Simulation summary

DFT (PBEsol) run on HgZnSn2Sb4 [Ama2] finished: unit cell volume = 1049 Å³, number of formula units Z = 4
DFT-LDA run on ZrTiSe3S3 [Pm] finished: unit cell volume = 158.5 Å³, number of formula units Z = 1